Calculated properties

crystal	space group	system	method	remark	result
Sb (0001)/monolayer BiOI	-	-	r2SCAN+rVV10 with HSE06 band edges	this method failed a lab check: a barrier's change between two contacts, against spectra	ΦBp 2.31 eV
tetragonal LaInSb2	P4/mmm	-	r2SCAN+rVV10	-	plasma frequency 6.91 eV; r.m.s. Fermi speed 9.74 ×10⁵ m/s; figure of merit ρ0λ 10.6 ×10⁻¹⁶ Ω m²; minimum plasma frequency 5.37 eV; largest intraband plasma frequency 7.56 eV; ρλ product along the best axis 8.98 ×10⁻¹⁶ Ω m²
tetragonal TaNbSn	I4mm	-	r²SCAN	-	atomic volume 19 Å³/atom
trigonal SrBeSbH	P3m1	-1.5% uniaxial strain along [0001]	HSE06	-	calculated Eg 2.0 eV
orthorhombic ScMg2Ag	Cmcm	-	r²SCAN	metallic, and in good metals electrons carry most of the heat	B/G 2.43; compressional wave velocity 4.81 km s⁻¹; sound velocity vT (shear mode) 2.48 km s⁻¹; average speed of sound 2.78 km s⁻¹; Debye temperature 299 K; κL,min 0.71 W/m-K
monoclinic Mg18Hg17SnS36	C2	-	r2SCAN, harmonic	-	min ω_opt(Γ) (r2SCAN, < 0 if imaginary) 11 1/cm; highest Γ-point phonon frequency without LO-TO splitting (r2SCAN) 375 1/cm; frequency of the leading phonon instability in r²SCAN (negative, 0 if no mode is unstable) 0 1/cm; highest phonon frequency calculated with r2SCAN 380 1/cm; mean phonon wavenumber at the r²SCAN level 194 1/cm; ratio of upper to lower edge energy of the lowest-energy phonon gap with the r2SCAN meta-GGA (taken as 1 if gapless) 1.05
olivine-type calcium thiosilicate	-	Si_i defect	r2SCAN with HSE06 band edges	-	(2+/4+) defect level above the top of the valence band 0.78 eV; (2+/4+) defect level below the bottom of the conduction band 3.47 eV; (+/2+) defect level above the top of the valence band 1.98 eV; (+/2+) defect level below the bottom of the conduction band 2.27 eV; (0/+) defect level above the top of the valence band 1.98 eV; (0/+) defect level below the bottom of the conduction band 2.27 eV
cubic ZrB12 (100)/CdSb-type ZnAs (100) stack	-	-	r2SCAN+rVV10	this method failed a lab check: work of separation	work of interfacial separation 1.46 J m⁻²
Cr5Ir6Si	Immm	-	r²SCAN	-	DOS at the Fermi level 0.44 per eV per atom
tetragonal AlInAs2 (100) [zincblende (110)]/cubic BN (110) stack	-	-	r2SCAN+rVV10	-	work of interfacial separation 0.25 J m⁻²; minimum distance across the interface d_min 3.19 Å; interface dipole 0.10 eV
MgAg3Zn2	Cmmm	-	r²SCAN	-	interband part of Im ε(ω) at a photon energy of 3 eV 11; interband part of Im ε(ω) at a photon energy of 5 eV 2.6
trigonal carborundum (SiC)	P3m1	N_C defect, site 1a at 0 0 0.55, in the growth that favours it most	r2SCAN with HSE06 band edges	-	E_f(q = +1, EF = E_VBM) -1.32 eV; E_f(q = 0, EF = E_VBM) 1.27 eV